Simulation summary

formula & symmetry & system & theory & remark & result \\
\hline
BeGeAsP & Cc & - & r²SCAN + SOC & The undoped crystal's own electrons and holes change the coefficient by 10 μV/K or more up to 10¹⁸ per cm³ at 900 K, and the second set's often at heavier doping and lower temperature too. Those values hang on the gap, and on giving electrons and holes the same relaxation time. r2SCAN usually makes a gap too narrow. HSE06 gives these bands a gap of 1.33 eV & S_undoped(600 K) 57 μV/K; S_undoped(900 K) 56 μV/K \\
Ga5In3As8 & R3m & keeping the In3Ga5P8 lattice & HSE & - & calculated VBM–CBM gap 1.22 eV \\
VTi3Te6 & R-3 & - & r²SCAN+rVV10 & - & shortest V–Te bond length 2.76 Å; shortest Ti–Te bond length 2.78 Å \\
Ga5Ti3 & Pmmm & neutral Ga monovacancy (V_Ga) (site 4 of 4), supercell of 32 atoms & HSE & - & density of states within about 0.4 eV of the Fermi energy 0.396 states/eV per atom \\
ZrMnSe3 & P21/m & - & r²SCAN+rVV10 & - & average volume per atom 23.3 A^3/atom \\
Sc3S4 & I4/mmm & +0.8% biaxial strain in the (100) plane & BEEF-vdW & - & average volume per atom 20.2 A^3/atom \\
NbRuGaO6 & P-1 & - & r²SCAN & - & net spin moment 0.01 μB per atom \\
Li2TiOsO6 & R3 & - & r²SCAN & - & maximum sphere-projected spin moment 0.75 μB \\
RhFe4Nb & F-43m & collinear uudd ordering & SCAN+rVV10 & - & net spin moment 0.00 μB per atom \\
Ti2MoCu & P4/mmm & - & r²SCAN & - & gravimetric H2 uptake in the first step 0.79 % \\
Pt3Si & Pnma & - & r²SCAN & without LO-TO splitting & highest optical phonon frequency at Γ 399 cm⁻¹ \\
InGa3O6 & Cm & at 600 K & r²SCAN & - & κL 2.2 W m⁻¹ K⁻¹; phonon thermal conductivity of the isotopically pure crystal 2.2 W m⁻¹ K⁻¹; lattice contribution to the thermal conductivity with 100 nm grains 2.0 W m⁻¹ K⁻¹; thermal diffusivity due to phonons 0.67 mm²/s; CV per unit volume 3.27 MJ/(m³ K); heat-capacity-weighted phonon–phonon linewidth in per cent of frequency 6.3 \\
Zr7Am2O16 & R-3 & - & r²SCAN & - & average volume per atom 12.8 A^3/atom \\
Zn9NiMn2 & P-1 & - & r²SCAN & - & net spin moment 0.00 μB per atom \\
AgCo5Y12 & Immm & - & r²SCAN & - & maximum sphere-projected spin moment 1.51 μB \\
MoBa3O6 & R-3 & against: CdTe & G0W0 from r²SCAN & - & calculated QP gap at the G0W0 level 4.15 eV \\
epsilon-TaN & P-62m & n-type carriers & r²SCAN + SOC & The undoped crystal's own electrons and holes change the coefficient by 10 μV/K or more up to 10²⁰ per cm³ at 300 K, up to 10²¹ at 600 K and up to 10²¹ at 900 K, and the second set's often at heavier doping and lower temperature too. Those values hang on the overlap, and on giving electrons and holes the same relaxation time. r2SCAN can close a real gap. HSE06 gives these bands no gap & S (900 K, doping 1e+18 cm⁻³) -3 μV/K; S (900 K, doping 1e+19 cm⁻³) -3 μV/K; S (900 K, doping 1e+20 cm⁻³) -4 μV/K; S (900 K, doping 1e+21 cm⁻³) -7 μV/K \\
Cr4GaNiS8 & F-43m & - & r²SCAN & - & splitting between the top valence band and the next same-spin band 0.00 eV \\
CdMgGe2P4 & I-4 & n-type carriers & HSE06 + SOC & - & S (600 K, doping 1e+18 cm⁻³) -628 μV/K; S (600 K, doping 1e+19 cm⁻³) -431 μV/K; S (600 K, doping 1e+20 cm⁻³) -244 μV/K; S (600 K, doping 1e+21 cm⁻³) -105 μV/K \\
KNiP3O9 & R3 & - & r²SCAN+U & - & shortest P–O bond length 1.49 Å; shortest Ni–O bond length 2.06 Å; shortest K–O bond length 2.75 Å \\
ZrHfCO & R3m & - & r²SCAN & metallic, and in good metals electrons carry most of the heat & K/μ 1.75; longitudinal wave velocity 6.17 km/s; transverse speed of sound 3.51 km/s; average sound speed v_avg 3.91 km/s; Debye temperature TD 502 K; lower limit of lattice thermal conductivity 1.4 W m⁻¹ K⁻¹ \\
Ca3Al2Si2 & Immm & - & r²SCAN & - & shortest Al–Si bond length 2.47 Å; shortest Ca–Si bond length 3.14 Å; shortest Ca–Al bond length 3.15 Å \\
C22H24CuN4O4 & P-1 & - & r²SCAN+rVV10 & - & modulus of rigidity 5.9 GPa; Young modulus 15.4 GPa; Poisson's ratio ν 0.30; theoretical density 1.57 g/cm3; modulus of hydrostatic compression 11.7 GPa; universal anisotropy index A^U 6.6 \\
ZrAg2Te3 & C2/m & - & HSE & - & calculated VBM–CBM gap 0.96 eV \\
C6H20N2O8P2 & P21/c & - & r²SCAN+rVV10 shifted to the HSE06 gap & - & direct absorption onset at α = 1 μm⁻¹ 8.35 eV; calculated blueshift of the absorption onset from the bandgap 0.51 eV; direct absorption onset at α = 10 μm⁻¹ 8.99 eV; direct contribution to the absorption coefficient at 589 nm 0.00 per μm; maximum theoretical PV efficiency for a 0.5-micrometer-thick absorber (direct absorption only) 0.0 % \\
Os2PuGe2 & I4/mmm & - & HSE & - & average volume per atom 18.1 A^3/atom \\
PuAg3Br7 & Cm & - & r²SCAN+rVV10 & - & splitting between the top valence band and the next same-spin band 0.01 eV \\
ZnNi3Si2 & P1 & - & r²SCAN & - & calculated VBM–CBM gap 0.00 eV \\
CuTh2(PO4)3 & C2/c & - & HSE & - & calculated min. direct gap 4.89 eV; calculated band gap in the presence of spin-orbit coupling 4.89 eV; calculated direct band gap with SOC 4.89 eV \\
CdIn4As4Se & R3m & (11-20) surface, ending in CdIn4As4Se over CdIn4As4Se & r²SCAN+rVV10 & - & calculated surface bandgap Eg 0.14 eV \\
AuCdRbS2 & Pcca & for T = 300 K & r²SCAN+rVV10 & - & median phonon MFP for thermal transport 6.8 nm; median group velocity of heat-carrying phonons 1.2 km/s; median phonon scattering time for heat-carrying modes 5.8 ps \\
Ir2Bi2O7 pyrochlore & - & - & r²SCAN & - & per-atom electron population of the occupied Bi(6s) states 1.8; occupied Bi 6s band centre relative to EF -9.63 eV; per-atom electron population of the occupied Bi(6p) states 1.3; occupied Bi 6p band centre relative to EF -5.28 eV; per-atom electron population of the occupied Ir(5d) states 6.8; occupied Ir 5d band centre relative to EF -3.31 eV \\